Simulation summary

Compound & Space group & Case & Theory & Median free path (heat carriers) [nm] & Median speed (heat carriers) [km/s] & Median lifetime (heat carriers) [ps] \\
\hline
MnCr2O4 & Fd-3m & at 300 K & r2SCAN+U & 160 & 3.8 & 29 \\
α-ZrF$_{4}$ & - & at 300 K & r2SCAN & 22 & 3.8 & 4.9 \\
BaMgSe2 & Pnma & at 300 K & r2SCAN+rVV10 & 11 & 2.0 & 5.4 \\
Ruddlesden-Popper Sr$_{2}$TiO$_{4}$ & I4/mmm & at 300 K & r2SCAN & 11 & 3.7 & 3.3 \\
KLaO2 & R-3m & at 300 K & r2SCAN & 16 & 2.8 & 5.6 \\
Gd1 O3 Sc1 & R$\bar{3}$ & at 300 K & r2SCAN & 89 & 3.1 & 21 \\
Co1 H1 O5 P1 Zn1 & P$\bar{1}$ & at 300 K & r2SCAN+U & 28 & 2.7 & 8.3 \\